tetragonal SrZrV2O8 [I-4]
functional: DFT-r2SCAN
cell volume (24 atoms): 283.4 Å³
volume per atom: 11.81 Å³

tetragonal Ti2TaBi [P4/mmm]
functional: DFT-PBEsol
cell volume V (4 atoms): 73.35 Å³